Crystal & Space group & Functional & Result \\
\hline
ordered LaIr2Sb0.5As1.5 & No. 115 & DFT (r2SCAN) & elastic stiffness C11 206 GPa; elastic stiffness C12 115 GPa; elastic stiffness C13 137 GPa; elastic stiffness C33 223 GPa; elastic stiffness C44 69.5 GPa; elastic stiffness C66 70.5 GPa \\
AgCrS2 & No. 166 & DFT (r2SCAN) & elastic stiffness C11 111 GPa; elastic stiffness C12 34.5 GPa; elastic stiffness C13 51.4 GPa; elastic stiffness C33 258 GPa; elastic stiffness C44 5.0 GPa; elastic stiffness C14 1.8 GPa \\
FeRu3O6 & No. 65 & r2SCAN+U & elastic stiffness C11 287 GPa; elastic stiffness C12 170 GPa; elastic stiffness C13 141 GPa; elastic stiffness C22 402 GPa; elastic stiffness C23 209 GPa; elastic stiffness C33 234 GPa \\
Zr2VAl3 & No. 166 & DFT (r2SCAN) & elastic stiffness C11 233 GPa; elastic stiffness C12 60.8 GPa; elastic stiffness C13 61.0 GPa; elastic stiffness C33 243 GPa; elastic stiffness C44 106 GPa; elastic stiffness C14 6.3 GPa \\
PdPtF6 & R-3 & DFT (r2SCAN) & elastic stiffness C11 64.1 GPa; elastic stiffness C12 19.1 GPa; elastic stiffness C13 38.8 GPa; elastic stiffness C33 76.7 GPa; elastic stiffness C44 39.2 GPa; elastic stiffness C14 -17.1 GPa \\
Na4CoO3 & Cc & r2SCAN+U & elastic stiffness C46 3.7 GPa \\
HfCl4 & P2/c & r2SCAN+rVV10 & elastic stiffness C11 22.4 GPa; elastic stiffness C12 7.0 GPa; elastic stiffness C13 6.7 GPa; elastic stiffness C22 22.0 GPa; elastic stiffness C23 8.1 GPa; elastic stiffness C33 40.6 GPa \\
CeMnGe & P4/nmm & DFT (r2SCAN) & elastic stiffness C11 134 GPa; elastic stiffness C12 23.7 GPa; elastic stiffness C13 39.6 GPa; elastic stiffness C33 96.7 GPa; elastic stiffness C44 42.9 GPa; elastic stiffness C66 62.5 GPa \\
YAg7F12 & P-1 & DFT (r2SCAN) & elastic stiffness C24 4.4 GPa; elastic stiffness C25 -3.2 GPa; elastic stiffness C26 7.7 GPa; elastic stiffness C34 0.2 GPa; elastic stiffness C35 -1.4 GPa; elastic stiffness C36 -3.6 GPa \\
Ni5V(PO4)6 & No. 146 & r2SCAN+U & elastic stiffness C15 0.4 GPa \\
CaSnO2S & P4mm & DFT (r2SCAN) & elastic stiffness C11 182 GPa; elastic stiffness C12 85.4 GPa; elastic stiffness C13 52.5 GPa; elastic stiffness C33 140 GPa; elastic stiffness C44 32.9 GPa; elastic stiffness C66 79.2 GPa \\
Nd2Mo4O15 & No. 2 & DFT (r2SCAN) & elastic stiffness C45 -0.1 GPa; elastic stiffness C46 1.6 GPa; elastic stiffness C56 6.2 GPa \\